[r²SCAN] LiTcN2 in P6_3/mmc: ρ = 6.12 g/cc, signed distance to the hull of all other phases (positive above) = -172 meV per atom, cohesive energy of the solid = 4.94 eV/atom
[PBEsol] ordered NaMg0.5Zn0.5As in P-4m2: ρ = 3.737 g/cc, mean distance to the closest neighbouring atom = 2.753 Å, Mg–neighbour distance averaged over the 4 closest atoms = 2.626 Å, Zn–neighbour distance averaged over the 4 closest atoms = 2.626 Å
[r2SCAN+rVV10] BaUMoO7 in Cmcm: ρ = 7.01 g/cc, signed distance to the hull of all other phases (positive above) = 71 meV per atom, cohesive energy of the solid = 6.32 eV/atom
[r2SCAN+rVV10] PbHgF6 in R-3: ρ = 7.09 g/cc, signed distance to the hull of all other phases (positive above) = 9 meV per atom, cohesive energy of the solid = 3.07 eV/atom